Calculated properties

Compound & Space group & Case & Method & Remark & Result \\
\hline
amorphous Al$_{0.56}$Si$_{0.3}$La$_{0.14}$O$_x$ & - & - & r2SCAN & a learned potential made the glass & static dielectric constant ε$_0$ 9.353 \\
Y7SbS5 & Cmcm & - & r²SCAN+rVV10 & - & shear modulus 44 GPa; Young's modulus (Y) 113 GPa \\
Ca$_2$LaIr & Cmcm, orthorhombic & - & r²SCAN+rVV10 & - & EFG tensor eigenvalue V$_{zz}$ for Ca 0.79 ×10²¹ V/m²; (V$_{xx}$ − V$_{yy}$)/V$_{zz}$ at the Ca site 0.54; Ca NQCC (absolute value) 0.784 MHz; highest-frequency Ca NQR line 0.163 MHz \\
Mg2ZrSnO6 & R3 & electrons & r²SCAN + spin-orbit coupling & - & thermoelectric power at room temperature and a carrier density of 1e+18 cm⁻³ -437 μV K⁻¹; thermoelectric power at room temperature and a carrier density of 1e+19 cm⁻³ -252 μV K⁻¹; thermoelectric power at room temperature and a carrier density of 1e+20 cm⁻³ -146 μV K⁻¹; thermoelectric power at room temperature and a carrier density of 1e+21 cm⁻³ -72 μV K⁻¹ \\